Gd2CBr (space group P63/mmc), (0001) surface, ending in half a plane of Br over Gd; r²SCAN; outer atoms move out from slab middle (Br): -0.17 Å
Ga2MgF6(11-1) surface (space group C2/c), terminated by F (out of MgF) over Mg (out of MgF) and 3 F; r²SCAN; outer atoms move out from slab middle (F): 0.12 Å
Cu2CeGe2(101) surface (space group I4/mmm), terminated by a half-occupied layer of Ce over Cu; r²SCAN; outer atoms move out from slab middle (Ce): -0.26 Å
Ba2O(100) surface (space group P4/nmm), terminated by a half-occupied layer of Ba2O over Ba2O; r2SCAN+rVV10; outer atoms move out from slab middle (O): -0.26 Å
Al2Ga2Yb(001) surface (space group I4/mmm), terminated by a half-occupied layer of Al over Ga; r²SCAN; outer atoms move out from slab middle (Al): -0.98 Å
wurtzite-stannite HgCu2SiS4(110) surface, terminated by HgS over CuS; r²SCAN; outer atoms move out from slab middle (S): 0.06 Å; outer atoms move out from slab middle (Hg): -0.48 Å
hawleyite (cadmium monosulfide), (100) slab, terminated by a half-occupied layer of Cd over S; r²SCAN; outer atoms move out from slab middle (Cd): -1.17 Å
SnRh2LaGe(100) surface (space group P4/nmm), terminated by SnRh2LaGe over SnRh2LaGe; r²SCAN; outer atoms move out from slab middle (La): -0.26 Å; outer atoms move out from slab middle (Sn): 0.36 Å; outer atoms move out from slab middle (Ge): -0.09 Å